First-principles data

Crystal, Symmetry, Theory, Result
AgCuHgGeS4, I-4, r2SCAN+rVV10, unit cell volume 337.8 Å³; number of formula units Z 2
Ni13Dy4C4, No. 65, PBE, unit cell volume 540.5 Å³; number of atoms in the cell 42
Na3VO4, I-42m, SevenNet-l3i5 (machine-learned potential), unit cell volume (Z = 2) 248.5 Å³
Ta7Te4Se9, No. 146, r²SCAN, unit cell volume (hexagonal axes) 2800 Å³; number of atoms in the cell 120; volume per atom 23.33 Å³
Pt2Ni2GeSi3, Pm, PBE, unit cell volume (8 atoms) 113.4 Å³; volume per atom 14.18 Å³
Pr4O4Se3, Amm2, PBE, unit cell volume (22 atoms) 459.8 Å³
TaSn2Sc3Ca3O14, No. 150, HSE06, unit cell volume (Z = 1) 323.5 Å³
GaInTe2, No. 123, PBEsol, unit cell volume 110.5 Å³; number of formula units Z 1
GaNi2RbO6, No. 12, r2SCAN+U, unit cell volume 280.4 Å³; number of formula units Z 2
Cs2Se3, No. 36, PBEsol, unit cell volume 719.6 Å³; number of formula units Z 4
TlCu2Se2, I4/mmm, r²SCAN, unit cell volume (Z = 2) 212.9 Å³
ZrTh2H6, No. 139, r2SCAN+rVV10, unit cell volume (Z = 2) 213.8 Å³
InS, No. 42, SevenNet-l3i5+D3(BJ) (machine-learned potential), unit cell volume (16 atoms) 432.6 Å³
Hg3CdTe4, No. 160, r2SCAN+D3(BJ)-ATM, "unit cell volume (hexagonal axes, 24 atoms) 838.6 Å³"
CaSr12Ba5, No. 65, r²SCAN, unit cell volume 2107 Å³; number of formula units Z 2; volume per atom 58.52 Å³
CoZr2As2, No. 194, r²SCAN, unit cell volume (10 atoms) 174.3 Å³